We ran r2SCAN on P1 S3 Sc4 [#221] and found that its bulk modulus B0 is 107 GPa.
We ran r2SCAN on BaSrSn2 [Amm2] and found that its bulk modulus B0 is 33 GPa.
We ran r2SCAN+U on Fe1 Li1 O7 P2 [#5] and found that its bulk modulus B0 is 128 GPa.
We ran r2SCAN+rVV10 on Pt1 Rh2 Te6 [#162] and found that its bulk modulus B0 is 60 GPa.
We ran r2SCAN on Y2BiO2 [I4/mmm] and found that its bulk modulus B0 is 76 GPa.
When La2CuSi2 [C2/m] is calculated with r2SCAN, the bulk modulus B0 is 58 GPa.
When LiAsF6·3H2O [#186] is calculated with r2SCAN+rVV10, the bulk modulus B0 is 24 GPa.
When Ga1 Hf4 N2 [#63] is calculated with r2SCAN, the bulk modulus B0 is 193 GPa.
We ran r2SCAN+rVV10 on Ge1 Li1 Te2 [#2] and found that its bulk modulus B0 is 22 GPa.
When I1 Na1 O3 [#161] is calculated with r2SCAN, the bulk modulus B0 is 37 GPa.
When C2H4N8O6 [P-1] is calculated with r2SCAN+rVV10, the bulk modulus B0 is 16 GPa.
We ran r2SCAN on Ge1 La2 O1 Sc2 Sn1 [#12] and found that its bulk modulus B0 is 77 GPa.
We ran r2SCAN+D3 on Ni3 O8 V2 [#64] and found that its bulk modulus B0 is 152 GPa. In experiments on Ni3 O8 V2 (Cmce), the bulk modulus is 139 GPa (orthorhombic kagome staircase, 298 K, third-order Birch-Murnaghan fit, synchrotron X-ray diffraction).
We ran PBEsol on C1 Hf1 Sb1 Zr1 [#186] and found that its bulk modulus B0 is 149 GPa.
When La1 S3 Se2 Te1 Tl3 Y2 [#8] is calculated with MACE-MPA-0 (machine-learned potential), the bulk modulus B0 is 33 GPa.
We ran r2SCAN on Bi2 O7 Sr2 [#74] and found that its bulk modulus B0 is 117 GPa.
We ran r2SCAN on As1 Hf1 Ta1 [#62] and found that its bulk modulus B0 is 180 GPa.
We ran r2SCAN on InTiIrO6 [P42nm] and found that its bulk modulus B0 is 225 GPa.
When Mg2ScTiIr2Zn2 [P-4m2] is calculated with r2SCAN, the bulk modulus B0 is 127 GPa.
When Al1 Pt5 [#189] is calculated with PET-OMat-S (machine-learned potential), the bulk modulus B0 is 221 GPa.
When Ag4 Ga1 Y5 [#123] is calculated with r2SCAN, the bulk modulus B0 is 72 GPa.
We ran r2SCAN+rVV10 on As1 O4 Pb1 Rb1 [#62] and found that its bulk modulus B0 is 32 GPa.
When HfTaSe4 [C2/m] is calculated with r2SCAN+rVV10, the bulk modulus B0 is 40 GPa.
We ran r2SCAN+rVV10 on Ca3SbP [Pm-3m] and found that its bulk modulus B0 is 42 GPa.
When Hg5 O10 Re2 [#14] is calculated with r2SCAN+rVV10, the bulk modulus B0 is 43 GPa.
When β-Ga2O3 is calculated with r2SCAN, the bulk modulus B0 is 182 GPa. In the lab, it shows a bulk modulus of 202 GPa (β).
When Cu2SiS2Se [Imm2] is calculated with PET-OMAD-S (machine-learned potential), the bulk modulus B0 is 83 GPa.
When S2 Sc1 Y1 [#166] is calculated with r2SCAN+rVV10, the bulk modulus B0 is 105 GPa.
We ran r2SCAN on Hf5Si3 [I4/mcm] and found that its bulk modulus B0 is 145 GPa.
We ran r2SCAN on PuH2CP2O6 [#12] and found that its bulk modulus B0 is 49 GPa.
When O3 Pd1 Te1 [#11] is calculated with r2SCAN+rVV10, the bulk modulus B0 is 42 GPa.
We ran r2SCAN+rVV10 on Br4 Ga1 K1 [#161] and found that its bulk modulus B0 is 11 GPa.